crystal & symmetry & system & theory & remark & result \\
\hline
Pb3Pa2Se8 & C2/m & - & r2SCAN+rVV10 & - & m* of holes at 5° from the normal to (100) 0.42 m_e; hole effective mass along the b axis 1.7 m_e; hole effective mass at 5 degrees from the crystallographic c direction 3.6 m_e \\
Au5Zn3 & P4/mmm & - & DFT (r2SCAN) & - & interband contribution to ε2 at 0.5 eV 73; interband contribution to ε2 at 0.75 eV 52; interband contribution to ε2 at 1 eV 35; interband contribution to ε2 at 1.25 eV 19; interband contribution to ε2 at 1.5 eV 11; interband contribution to ε2 at 2 eV 6.3 \\
Fm-3m ScS(100)/F-43m SiC(110) & - & - & r2SCAN+rVV10 with HSE06 band edges & this method failed a lab check: a barrier's change between two metals on one substrate & n-type Schottky barrier height 1.13 eV; p-type Schottky barrier height 1.10 eV \\
Ca5Sn2As6 & Pbam & vacant calcium site, Wyckoff site 4g, x = 0.13, y = 0.57, z = 0 & hybrid DFT (HSE06) & further charges may be stable & transition level (2+/−) above Ev 0.02 eV; transition level (2+/−) below Ec 0.78 eV; double acceptor level (−/2−) above Ev 0.05 eV; double acceptor level (−/2−) below Ec 0.75 eV \\